1. rhombohedral Cs2K2BeP2 in R-3m: r2SCAN+rVV10 net moment 0.00 μB per atom
2. rhombohedral aluminum sulfide in R-3: PW91 calculated smallest direct gap 2.426 eV [experiment: Al2S3 (α, P61): band gap 4.1 eV (300 K)]
3. monoclinic Ca2MnO3 in C2/m, double counting: following, kelvin: 600: PBEsol+DMFT at 600 K, paramagnetic gap of the paramagnet by DMFT 4.9 eV, paramagnet's largest lasting local moment along one axis by DMFT 4.9 μB, largest instantaneous local moment along one axis by DMFT 4.88 μB
4. alpha-tin in Fd-3m, +1% uniaxial strain along [111]: PET-OMat-S (machine-learned potential) lowest optical phonon at the zone centre (negative if imaginary) 175.3 cm⁻¹